Calculated properties

α-titanium in P63/mmc, under biaxial strain of -0.8% in the (0001) plane by AM05 -> in-plane ρ_0 × λ (⊥ c) 12.62 10⁻¹⁶ Ω m², ρλ along the c-axis 9.537 10⁻¹⁶ Ω m², strain energy 1.405 meV per atom, mean biaxial stress (tension positive) -1.627 GPa
fluorite-type niobium dihydride in Fm-3m, uniaxially strained by +2.4% along [001] by RPBE -> in-plane ρ_0 × λ (⊥ c) 8.544 10⁻¹⁶ Ω m², ρλ along the c-axis 7.332 10⁻¹⁶ Ω m²
nickeline (NiAs) in P63/mmc, at 15 GPa by r²SCAN -> in-plane ρ_0 × λ (⊥ c) 9.059 10⁻¹⁶ Ω m², ρλ along the c-axis 7.753 10⁻¹⁶ Ω m²
B2 MgAu in Pm-3m, -2.4% uniaxial strain along [001] by GGA-PBEsol -> in-plane ρ_0 × λ (⊥ c) 8.666 10⁻¹⁶ Ω m², ρλ along the c-axis 8.624 10⁻¹⁶ Ω m², strain energy -0.419 meV per atom, tension-positive uniaxial stress -0.653 GPa
tetragonal lanthanum dicarbide in I4/mmm by GGA-PBEsol -> in-plane ρ_0 × λ (⊥ c) 14.09 10⁻¹⁶ Ω m², ρλ along the c-axis 9.589 10⁻¹⁶ Ω m²
Rb in Im-3m, +0.8% biaxial strain in the (111) plane by vdW-DF-cx -> in-plane ρ_0 × λ (⊥ c) 21.95 10⁻¹⁶ Ω m², ρλ along the c-axis 22.14 10⁻¹⁶ Ω m², strain energy 0.229 meV per atom, mean biaxial stress (tension positive) 0.082 GPa
RuCoNiAl3 in P4mm by GGA-PBEsol -> in-plane ρ_0 × λ (⊥ c) 12.89 10⁻¹⁶ Ω m², ρλ along the c-axis 25.81 10⁻¹⁶ Ω m², VRH Poisson's ratio 0.256, polycrystalline P-wave velocity 7.053 km/s, isotropic aggregate V_S 4.038 km/s, Debye temperature from elastic constants 581.5 K
Hf2ZrC2N in P-3m1 by r²SCAN -> in-plane ρ_0 × λ (⊥ c) 13.53 10⁻¹⁶ Ω m², ρλ along the c-axis 28.90 10⁻¹⁶ Ω m², VRH Poisson's ratio 0.193, polycrystalline P-wave velocity 6.829 km/s, isotropic aggregate V_S 4.212 km/s, Debye temperature from elastic constants 597.3 K
AlB2-type niobium diboride in P6/mmm, at p = 6 GPa by r²SCAN -> in-plane ρ_0 × λ (⊥ c) 6.120 10⁻¹⁶ Ω m², ρλ along the c-axis 5.735 10⁻¹⁶ Ω m²
delta′-niobium nitride, under biaxial strain of +2% in the (0001) plane by GGA-PBE -> in-plane ρ_0 × λ (⊥ c) 23.29 10⁻¹⁶ Ω m², ρλ along the c-axis 15.78 10⁻¹⁶ Ω m², strain energy 17.75 meV per atom, mean biaxial stress (tension positive) 12.64 GPa
fcc La in Fm-3m, +2% biaxial strain in the (001) plane, other dimensions held by GGA-PBEsol -> in-plane ρ_0 × λ (⊥ c) 7.236 10⁻¹⁶ Ω m², ρλ along the c-axis 7.358 10⁻¹⁶ Ω m², mean biaxial stress (tension positive) 1.192 GPa
AlP2 in P6/mmm by GGA-PBEsol -> in-plane ρ_0 × λ (⊥ c) 4.697 10⁻¹⁶ Ω m², ρλ along the c-axis 6.436 10⁻¹⁶ Ω m²